PBE+D3(BJ) run on triclinic S2Se4Sn3 (P-1), two-dimensional crystal, 2 layers finished: cleavage energy = 0.35 J m-2